When tetragonal CoNiGe2 (space group P4/mmm, #123) (at the lattice parameters of CoNiSi2) is calculated with GGA-PBEsol, the density of states within about 0.2 eV of the Fermi energy is 0.588 states/eV per atom, the average Fermi velocity is 4.275 10⁵ m/s, the direction-averaged Drude plasma frequency is 5.962 eV, the basal-plane Drude plasma energy ħω_p is 6.130 eV, the intraband plasma energy for polarisation parallel to the c axis is 5.609 eV and the ρ0λ averaged over transport directions is 7.873 10⁻¹⁶ Ω m².